Formula  Space group  Case  observed  Functional  Remark  Result
NbBr<sub>2</sub>Cl<sub>2</sub>  Immm  temperature: 300, mass of: Br, mass: 35.5  -  Boltzmann equation in r²SCAN+rVV10, with Br's mass set to 35.5  -  share of the lattice thermal conductivity that is tunnelling between modes at 300 K by the Boltzmann equation in r2SCAN, with one element's mass changed 7.00 %; share of the heat-carrying phonons' scattering that is by four-phonon collisions at 300 K by the Boltzmann equation in r2SCAN, with one element's mass changed 25.8 %; free path beyond which half of the heat is carried at 300 K by the Boltzmann equation in r2SCAN, with one element's mass changed 10.5 nm; lattice thermal conductivity along a at 300 K by the Boltzmann equation in r2SCAN, with one element's mass changed 5.01 W/(m K); lattice thermal conductivity along b at 300 K by the Boltzmann equation in r2SCAN, with one element's mass changed 0.80 W/(m K); lattice thermal conductivity along c at 300 K by the Boltzmann equation in r2SCAN, with one element's mass changed 0.60 W/(m K)
AlSe  P63/mmc  at 600 K  -  r²SCAN+rVV10  -  cubic forces at classical thermal displacements percent of harmonic 23; four phonon percent of heat carrying phonons scattering 21; tunnelling percent of conductivity 1
LaPdAuAg  R3m  -  -  PBEsol  -  volume 21.5 Å³/atom
NaAmP<sub>2</sub>S<sub>6</sub>  P-1  -  -  r2SCAN  -  magnetic moment 0.60 μB/atom
Ag<sub>2</sub>HfS<sub>3</sub>  Cmce  -  -  r2SCAN  -  formation energy -0.96 eV/atom
Ca<sub>2</sub>Pt<sub>7</sub>GaAs<sub>3</sub>  I-4m2  -  -  r2SCAN  -  formation energy -0.77 eV/atom
CuC<sub>10</sub>N<sub>2</sub>H<sub>8</sub>I<sub>2</sub>Cl<sub>2</sub>  P-1  -  -  HSE06  -  sizes of the largest moments within atomic spheres (Cu) 0.67 μB
C  Fd-3m  defect pair of sulfur on a lattice site and silicon on a lattice site  -  HSE06  shallow levels aren't counted  highest stable charge 2 e; lowest stable charge -1 e
FrCdAuS<sub>2</sub>  Cmme  -  -  HSE06  -  calculated band gap 2.96 eV
La<sub>2</sub>MnIrN<sub>4</sub>  P2<sub>1</sub>/c  -  -  r2SCAN  -  density 8.35 g/cm³; energy above competing phases 23 meV/atom; cohesive energy 5.66 eV/atom; states at Fermi level 0.10 per eV per atom
Cs3NaNb4O12  Im-3m  -  -  r2SCAN  -  electron effective mass 0.42 m_e
CaCoP  C2/m  -  -  r2SCAN  -  absorption of a small sphere in water (400 to 700 nm) 22 μm²/μm³; absorption of a small sphere in water (700 to 1350 nm) 5.5 μm²/μm³
TaNbMoCr  F-43m  W substituting for Mo, 1 in 8  -  HSE06  doubtful: it includes the strain energy of another functional's geometry  substitution energy 0.25 eV
WCrP  Pnma  -  -  r2SCAN  -  field gradient Vzz (P) 3.68 ×10²¹ V/m²; field gradient's asymmetry (P) 0.25
ZnMoO<sub>4</sub>  C2/c  -  -  LDA  -  electron effective mass 3.99 m_e
Y2MnCuC  P4/mmm  -  -  r2SCAN  -  field gradient Vzz (Cu) 0.45 ×10²¹ V/m²; field gradient's asymmetry (Cu) 0.00; quadrupole coupling size (Cu) 2.40 MHz; highest NQR line (Cu) 1.20 MHz; field gradient Vzz (C) -1.20 ×10²¹ V/m²; field gradient's asymmetry (C) 0.00
Ga<sub>7</sub>P<sub>2</sub>Bi<sub>2</sub>Sb<sub>3</sub>  R3m  -  -  r2SCAN  -  volume 27.2 Å³/atom
C<sub>9</sub>H<sub>6</sub>N<sub>2</sub>O  P-1  -  -  r²SCAN+rVV10 shifted to the HSE06 gap  -  onset of direct absorption at 1 per μm 4.36 eV; calculated onset above band gap 0.10 eV; onset of direct absorption at 10 per μm 4.40 eV; direct absorption at 589 nm 0.00 per μm; efficiency of an ideal solar cell 0.5 μm thick by direct absorption 0.0 %
Rb<sub>3</sub>(SeO<sub>4</sub>)F  P-43m  -  -  r²SCAN shifted to the HSE06 gap  -  onset of direct absorption at 10 per μm 7.33 eV; direct absorption at 589 nm 0.00 per μm; efficiency of an ideal solar cell 0.5 μm thick by direct absorption 0.0 %
Ca<sub>3</sub>RhCu  Pmmn  -  -  r2SCAN  -  volume 25.2 Å³/atom
Cu<sub>2</sub>PSe<sub>4</sub>  I-42m  -  -  r2SCAN  -  shear modulus 13.9 GPa; Young's modulus 37.4 GPa; Poisson ratio 0.35; density 4.99 g/cm³; hydrostatic bulk modulus 39.9 GPa; universal anisotropy index 1.9
orthorhombic YbF<sub>3</sub>  -  at 300 K  -  r2SCAN  -  lattice thermal conductivity 4.3 W/(m K); isotopically pure lattice thermal conductivity 4.3 W/(m K); lattice thermal conductivity in 100 nm grains 3.4 W/(m K); lattice thermal diffusivity 1.4 mm²/s; isochoric heat capacity 3.03 MJ/(m³ K); heat capacity weighted anharmonic linewidth percent of frequency 3.2
BaPt<sub>4</sub>As<sub>6</sub>  C2/c  -  -  r2SCAN  -  elastic constant (C46) -1.6 GPa
Ca<sub>3</sub>As<sub>4</sub>  Fdd2  -  -  r²SCAN+rVV10  -  electrons per atom (filled shells, As 4s) 1.8; band centre from the valence band top (filled shells, As 4s) -10.31 eV; electrons per atom (filled shells, As 4p) 4.1; band centre from the valence band top (filled shells, As 4p) -2.32 eV
Sr2Pd3PtSi4  P-4m2  -  -  r2SCAN  -  elastic constant (C11) 174 GPa; elastic constant (C12) 53.3 GPa; elastic constant (C13) 81.5 GPa; elastic constant (C33) 143 GPa; elastic constant (C44) 59.2 GPa; elastic constant (C66) 23.2 GPa
Mg4PdCu  I422  -  -  r2SCAN  -  formation energy -0.31 eV/atom
SrBi<sub>2</sub>O<sub>4</sub>  C2/m  -  -  r²SCAN+rVV10  -  highest mode slope 0.9 cm-1/GPa; highest mode Gruneisen parameter 0.03; least Gruneisen parameter of modes from 50 cm-1 -0.42; bulk modulus 26 GPa
CsIn(HPO<sub>4</sub>)<sub>2</sub>  P-1  -  -  r²SCAN with spin–orbit coupling  -  valence spin splitting 0.00 meV; valence spin splitting coefficient α 0.00 eV Å; conduction spin splitting 0.00 meV; conduction spin splitting coefficient α 0.00 eV Å
columbite-type ZnV<sub>2</sub>O<sub>6</sub>  -  hydrogen interstitial defect  -  DD-RSH-CAM  -  transition level above valence band (+1/0) 2.24 eV; transition level below conduction band (+1/0) 1.96 eV
zinc-blende InAs  F-43m  -  shear modulus = 28 GPa, Young's modulus = 74 GPa, Poisson's ratio = 0.3, C11 = 83.2 GPa (single crystal), C12 = 45.26 GPa (single crystal, 293 K)  AM05  -  isotropic shear modulus 27.3 GPa; isotropic Young's modulus 70.0 GPa; isotropic Poisson's ratio 0.282; elastic constant C11 77.3 GPa; elastic constant C12 41.5 GPa; elastic constant C13 41.5 GPa
YRu2Al2B  P4/mmm  -  -  r2SCAN  -  phonon energy below which half of the resistivity at 77 K lies 14 meV
Ba2ZnFeO6  Fm-3m  -  -  r²SCAN+U  -  shear modulus 54.3 GPa; Young's modulus 142 GPa; Poisson ratio 0.31; density 6.46 g/cm³; hydrostatic bulk modulus 125 GPa; universal anisotropy index 0.73